La<sub>3</sub>O<sub>4</sub>I (space group P4/mmm)
functional: r²SCAN+rVV10
mass per unit volume: 6.11 g/cc
energy above the lowest-energy combination of other phases: 7 meV/atom
cohesive energy per atom: 6.69 eV per atom

BGGSe (BaGa<sub>2</sub>GeSe<sub>6</sub>) (space group P1)
functional: r²SCAN+rVV10
mass per unit volume: 5.15 g/cc
energy above the lowest-energy combination of other phases: -6 meV/atom
cohesive energy per atom: 3.84 eV per atom
measured: BaGa2GeSe6 (trigonal, R3): density = 5.201 g/cm³ (calculated from lattice parameters, X-ray)